First-principles data

We ran r²SCAN on monoclinic lanthanum tantalate and found that its cell volume is 327.8 Å³ and its number of formula units Z is 4.
When CdTi2 (I4/mmm, no. 139) is calculated with r²SCAN, the cell volume V (6 atoms) is 109.0 Å³.
When Cd5SeTe4 (Imm2, no. 44) is calculated with vdW-DF-cx, the volume of the conventional unit cell (20 atoms) is 667.1 Å³.
We ran GGA-PBEsol on MgPb3Se4 (I4/mmm, no. 139) and found that its unit cell volume (16 atoms) is 427.0 Å³.
When PaCeSr2As4 (P2/m, no. 10) is calculated with r²SCAN+rVV10, the volume of the conventional unit cell (Z = 1) is 227.0 Å³.
When vanadium(III) oxychloride (Pmmn, no. 59) is calculated with rev-vdW-DF2, the unit cell volume is 96.78 Å³ and the number of formula units Z is 2.
When CAsOF7 (P1) is calculated with r²SCAN+rVV10, the cell volume V is 125.5 Å³, the number of atoms in the cell is 10 and the volume per atom is 12.55 Å³.
When BeBrCl (Ima2, no. 46) is calculated with r²SCAN+D3(BJ), the unit cell volume is 290.8 Å³ and the number of formula units Z is 4.
When MoTaC2 (P4/mmm, no. 123) is calculated with DFT-LDA, the unit cell volume (Z = 1) is 41.79 Å³ and the volume per atom is 10.45 Å³.
We ran GGA-PBEsol on AlGaP2 (P-4m2) and found that its unit-cell volume is 81.20 Å³ and its number of atoms in the cell is 4.
When Hf3C (Immm, no. 71) is calculated with GGA-PBEsol, the conventional cell volume (8 atoms) is 142.4 Å³.
We ran mBEEF on In2Nb5Ti (I4/mmm, no. 139) and found that its unit cell volume (16 atoms) is 292.7 Å³ and its volume per atom is 18.30 Å³.
When TcHf3Sr24O32 (Pm-3m, no. 221) is calculated with HSEsol, the conventional cell volume (Z = 1) is 1003 Å³.
When Co5Cu (P-62m, no. 189) is calculated with r²SCAN, the cell volume V is 64.65 Å³ and the number of formula units Z is 1.
When Pt2Sn2S7Se (P3m1, no. 156) is calculated with PBE+D3(BJ), the cell volume (12 atoms) is 244.5 Å³.
When CuPtLa2C (P4/mmm, no. 123) is calculated with GGA-PBEsol, the conventional cell volume (Z = 1) is 107.1 Å³.